Computed values

r2SCAN+U run on K2MnF6 (space group Fm-3m) finished: formation energy from the elements = -2.93 eV per atom